Computed values

1. Cs8CrAs14O4 (space group C2, #5): r2SCAN+rVV10 total magnetic moment per formula unit 0.00 μB
2. TiSiTe3 (space group P-1, #2): DFT-r2SCAN total magnetic moment per formula unit 0.00 μB
3. WOF3 (space group C2/m): r2SCAN+U+rVV10 magnetic moment per formula unit 0.00 μB
4. B1 MgTe: DFT-r2SCAN total spin moment 0.00 μB per formula unit
5. Rb2LiUCl6 (space group Fm-3m): r2SCAN+U magnetic moment 3.0 μB/formula unit
6. TiNb3S6 (space group P6322, #182): DFT-r2SCAN (remark: the magnetic order is undecided) magnetic moment 1.0 μB per formula unit
7. ZnMnF4 (space group Pnc2, #30): r2SCAN+U total spin moment 0.00 μB per formula unit
8. Cs2NiSnCl6 (space group R-3m, #166): r2SCAN+rVV10 total spin moment per formula unit 0.00 μB
9. PdAu3S4 (space group Cmmm, #65): DFT-r2SCAN net magnetic moment per formula unit 0.00 μB
10. Li7Ge2 (space group Cmmm, #65): DFT-r2SCAN net moment 0.00 μB per formula unit
11. YPu3Te4 (space group Cmmm): r2SCAN+rVV10 net magnetic moment 5.83 μB per formula unit
12. Cu3SeS2 (space group Imm2): DFT-r2SCAN magnetic moment per formula unit 0.00 μB
13. Cu16CdBe7SnSi7Te32 (space group P-42m): HSEsol net magnetic moment 0.00 μB/formula unit
14. Tb2Zr2O7 (space group Fd-3m, #227): DFT-HSE06 (remark: 4f moments left out) net moment per formula unit 0.00 μB
15. Mn2S3 (space group R-3c, #167): vdW-DF-C09 net moment 0.00 μB/formula unit
16. In3S4 (space group R-3m, #166): optB86b-vdW magnetic moment 0.00 μB per formula unit
17. AgZn3V4O12 (space group R-3, #148): r2SCAN+U (remark: the magnetic order is undecided) magnetic moment per formula unit 3.0 μB
18. CsCu2NbTe4 (space group Pna21, #33): r2SCAN+rVV10 total spin moment per formula unit 0.00 μB
19. ZrV2O7 (space group Pa-3): DFT-HSE06 total magnetic moment 0.00 μB/formula unit
20. NaLi2Sc4W3Mo2Co2 (space group P4/mmm, #123): DFT-PBEsol (remark: the magnetic order is undecided) net moment 0.00 μB per formula unit
21. Ba2HfO4 (space group I4/mmm, #139): DFT-r2SCAN total spin moment per formula unit 0.00 μB
22. Sc3Au2 (space group P4/mbm): DFT-r2SCAN net magnetic moment 0.00 μB/formula unit
23. Th2Fe17 (space group R-3m, #166): DFT-r2SCAN total magnetic moment 40.33 μB/formula unit
24. Ca2Hg3CdO6 (space group P63/mcm, #193): DFT-r2SCAN magnetic moment 0.00 μB per formula unit